Calculated properties

* (001)-oriented monoclinic SiP2O7 surface, outermost layer O, subsurface P, from the bulk band edges: DFT (r2SCAN) surface electron affinity χ 4.15 eV
* (110)-oriented FeB2 surface (Pnma, no. 62), outermost layer B, subsurface FeB, from the bulk band edges: DFT (r2SCAN) surface electron affinity χ 4.10 eV
* (101)-oriented AgCuGa2Se4 surface (I-4, no. 82), outermost layer Ag, subsurface Se and Cu, from the bulk band edges: DFT (r2SCAN) surface electron affinity χ 4.52 eV
* BaCuScS3 (Cmcm), (130) surface, ending in Cu over Ba, from the bulk band edges: DFT (r2SCAN) surface electron affinity χ 2.84 eV